First-principles data

| compound | space group | system | method | remark | result | observed |
|---|---|---|---|---|---|---|
| Ho2(C2O4)(HPO3)2·4H2O | P-1, triclinic | - | r²SCAN | - | shear modulus of elasticity 26.3 GPa; Young's modulus 67.2 GPa; Poisson's ratio ν 0.28; theoretical density 3.52 g/cm^3; bulk modulus of elasticity 44.1 GPa; Ranganathan–Ostoja-Starzewski anisotropy index 2.0 | - |
| Ta2MgN3 | P6_3/mcm, hexagonal | - | r²SCAN | - | shear modulus of elasticity 220 GPa; Young's modulus 529 GPa | - |
| AlAgZn | P-6m2 | - | PBEsol | - | lowest Γ-point phonon frequency excluding acoustic modes (imaginary reported as negative) -36.69 cm-1 | - |
| rhombohedral Ga2O3(0001)/c-BN(111)B junction | - | - | r2SCAN+rVV10 | - | interface separation energy 2.84 J m-2; shortest interatomic distance across the interface 1.38 Å; interface dipole barrier -2.69 eV | - |
| HfIn3 | I4/mmm | - | r²SCAN | - | average volume per atom 22.0 Å^3/atom | - |
| InTaTiC | P-6m2, hexagonal | - | r²SCAN | - | Ta quadrupolar coupling constant CQ (absolute value) 987 MHz; highest nuclear quadrupole resonance frequency of tantalum 211 MHz; EFG Vzz (C) 0.18 ×10²¹ V/m²; asymmetry parameter of the electric field gradient at C 0.00 | - |
| ZnMg2O3 | Cmc2_1, orthorhombic | H in an interstitial position | r2SCAN, against HSE06's band edges | - | donor energy level below the bottom of the conduction band 0.38 eV; acceptor CTL w.r.t. VBM 3.92 eV; depth of the deepest CTL from the closest band edge 0.38 eV; H⁺ interstitial formation energy at the top of the valence band (chemical potential from H2 gas) -1.49 eV | - |
| ScPtZn2 | Pmmn | (010) surface, ending in Zn over Zn | r²SCAN | - | work function φ 4.24 eV | - |
| Al2Ag9Ca3 | Immm, orthorhombic | - | r²SCAN | - | bare plasma frequency ωpl 4.54 eV; root mean square (RMS) electron velocity on the Fermi surface 6.77 ×10⁵ m/s; ρ·λ 17.5 ×10⁻¹⁶ Ω m²; ωp,min 3.78 eV; ωp,max 5.69 eV; resistivity scaling figure of merit ρλ for the best axis 11.5 ×10⁻¹⁶ Ω m² | - |
| AsS5F | P1 | - | r2SCAN+rVV10 | - | average volume per atom 22.8 Å^3/atom | - |
| Ag2GeSiS4 | Pmn2_1, orthorhombic | - | r²SCAN | signs depend on the cell's orientation | ionic contribution to the Pockels coefficient r51 8.83 pm/V; ionic contribution to the Pockels coefficient r13 0.64 pm/V; ionic contribution to the Pockels coefficient r42 0.76 pm/V; ionic contribution to the Pockels coefficient r33 0.35 pm/V; ionic contribution to the Pockels coefficient r23 0.32 pm/V | - |
| In5Au2Y4 | P2/m, monoclinic | - | r²SCAN | - | Au–Au nearest-neighbor distance 2.84 Å; closest Au–In contact distance 2.92 Å; closest Y–Au contact distance 2.97 Å; In–In nearest-neighbor distance 3.02 Å | - |
| TiSb3P | Pm, monoclinic | ε_[010] = +1%, uniaxial | PET-OMAD-S (machine-learned potential) | - | strain energy 0.374 meV atom⁻¹; longitudinal stress in uniaxial tension (+) or compression (−) 0.535 GPa | - |
| In2AuTi | P4/mmm, tetragonal | ε_[001] = -2.4%, uniaxial | PET-OMat-S (machine-learned potential) | - | lowest Γ-point phonon frequency excluding acoustic modes (imaginary reported as negative) 51.51 cm-1 | - |
| NiTaS5 | Cmcm, orthorhombic | - | r2SCAN+rVV10 | - | bare plasma frequency ωpl 2.88 eV; root mean square (RMS) electron velocity on the Fermi surface 5.35 ×10⁵ m/s; ρ·λ 32.9 ×10⁻¹⁶ Ω m²; ωp,min 0.82 eV; ωp,max 4.07 eV; resistivity scaling figure of merit ρλ for the best axis 17.8 ×10⁻¹⁶ Ω m² | - |
| ordered Hf0.25Zr0.75V2 | R3m, rhombohedral | - | r²SCAN | elastically unstable | theoretical density 7.00 g/cm^3 | - |
| BeSiP2 | Pna2_1, orthorhombic | - | HISS | - | transverse elastic wave velocity in the polycrystal 5.676 km/s; Debye temperature from elastic constants 733.0 K | - |
| La6C2NS3 | C2/m, monoclinic | - | r²SCAN | - | reflectance (λ = 450 nm) 23 %; reflectance (λ = 550 nm) 21 %; reflectance (λ = 633 nm) 22 %; reflectance (λ = 650 nm) 22 % | - |
| SrSnO3 | R-3 | - | r²SCAN | - | C15 16.4 GPa | - |
| SiSn | P4322 | (001) surface, 11.9 Å film, hydrogen-capped | HSE06 | - | surface electron affinity 3.55 eV | - |
| ScTi4N5 | C2/m | - | r²SCAN | - | heat of formation -1.99 eV atom⁻¹ | - |
| ZnGdAsO | R-3m, rhombohedral | - | SevenNet-0 (machine-learned potential) | - | bulk modulus 80 GPa | - |
| Ac2LaNa3Te6 | C2/m, monoclinic | - | r2SCAN+rVV10 shifted to the HSE06 gap | - | n∞ 2.52; clamped-ion dielectric permittivity ε(∞) 6.33; optical constant n at 589 nm 2.80; long-wavelength refractive-index anisotropy 0.109; refractive-index anisotropy at 589 nm 0.157; E_onset (direct absorption, α = 1/μm) 2.79 eV | - |
| chalcopyrite cadmium tin arsenide | - | - | HSE06 | - | theoretical max. energy gap near EF 0.208 eV; theoretical HOMO-LUMO gap 0.208 eV | band gap 0.26 eV (chalcopyrite, 298 K) |